Calculated properties

r²SCAN predicts that VRh3Ge2 (Imma) has an average Bader volume per V atom of 10.2 Å^3, an average Bader volume per Rh atom of 16.0 Å^3 and an average Bader volume per Ge atom of 12.7 Å^3.